Simulation summary

crystal & space group & functional & result \\
\hline
Sn$_{11}$OsO$_{24}$ & Pmmm & DFT (r2SCAN) & unit cell volume 432.0 Å³; number of formula units Z 1; volume per atom 12.00 Å³ \\
Sc2NbSbO8 & Cm & DFT-PBEsol & volume of the conventional unit cell 327.4 Å³; number of formula units Z 2 \\
Na3PrCl6 & R3 & r²SCAN+rVV10 & volume of the conventional unit cell (hexagonal axes) 794.7 Å³; number of atoms in the cell 30 \\
Lu2Si2O7 & C2/m & DFT (r2SCAN) & unit cell volume 275.8 Å³; number of atoms in the cell 22 \\
Sr$_{6}$Pt$_{2}$Au & P$\bar{3}$1m & DFT (r2SCAN) & unit cell volume 349.9 Å³; number of formula units Z 1 \\
Ti2CoCu & P4mm & EAM (force field) & unit cell volume (4 atoms) 58.02 Å³; volume per atom 14.51 Å³ \\
anatase TiO$_{2}$ & - & DFT (LDA) & unit-cell volume 132.8 Å³; number of formula units Z 4; volume per atom 11.07 Å³ \\
Li$_{6}$Cr$_{2}$O$_{7}$ & P$\bar{1}$ & r²SCAN+U & unit cell volume 131.1 Å³; number of atoms in the cell 15 \\
InScO$_{3}$ & P6$_{3}$/mmc & DFT (LDA) & unit cell volume 123.1 Å³; number of formula units Z 2; volume per atom 12.31 Å³ \\
SrPbCu4O6 & C2/m & GAM & volume of the conventional unit cell (Z = 2) 350.1 Å³ \\
CrHfO5 & Pnma & r²SCAN+rVV10 & unit cell volume 490.6 Å³; number of formula units Z 4 \\
TiW2 & P-3m1 & DFT (r2SCAN) & volume of the conventional unit cell (Z = 1) 47.79 Å³ \\
LaAlSi2 & P-3m1 & DFT-PBEsol & conventional cell volume (8 atoms) 168.7 Å³; volume per atom 21.09 Å³ \\
La5Au2Bi3Sb2 & P-3m1 & r²SCAN+rVV10 & unit cell volume (Z = 1) 375.7 Å³ \\
SrMgPd$_{2}$Zn$_{2}$ & P$\bar{3}$m1 & DFT (r2SCAN) & cell volume V 121.0 Å³; number of atoms in the cell 6 \\
NaLiO$_{2}$ & P$\bar{6}$m2 & r²SCAN50 & cell volume 42.31 Å³; number of formula units Z 1 \\
ordered Mg$_{0.375}$Zn$_{0.625}$O & Amm2 & DFT-PBE & cell volume (32 atoms) 411.8 Å³; volume per atom 12.87 Å³ \\
Gd2S3-type Y$_{2}$O$_{3}$ & - & MACE-MPA-0 (machine-learned potential) & conventional cell volume 263.7 Å³; number of formula units Z 4 \\
Ca$_{4}$YIn$_{5}$ & P4/mmm & DFT-PBEsol & cell volume (Z = 1) 268.8 Å³ \\
BaBeNH & Pmc2$_{1}$ & DFT-PBE & conventional cell volume (Z = 2) 129.2 Å³ \\
Tl$_{2}$Ti$_{2}$O$_{7}$ & Fd$\bar{3}$m & DFT (r2SCAN) & volume of the conventional unit cell (88 atoms) 1041 Å³; volume per atom 11.83 Å³ \\
MgHgSi$_{2}$Sb$_{4}$ & I$\bar{4}$ & DFT (r2SCAN) & unit-cell volume 482.6 Å³; number of formula units Z 2 \\
ScHf$_{2}$Zr$_{3}$N$_{6}$ & C2/m & DFT (r2SCAN) & conventional cell volume (24 atoms) 282.6 Å³ \\
Bi$_{7}$FeGa$_{16}$S$_{32}$ & I4 & DFT (r2SCAN) & cell volume 2744 Å³; number of formula units Z 2 \\